Computed values

## InAg2AsS4 [Ama2, #40]
PBEsol results
unit-cell volume: 752.5 Å³
number of formula units Z: 4

## C19Cr2Fe3O19Sb2 [P-1, #2]
rVV10 results
remark: doubtful: the cell isn't fully relaxed
unit cell volume: 1413 Å³
number of formula units Z: 2
volume per atom: 15.71 Å³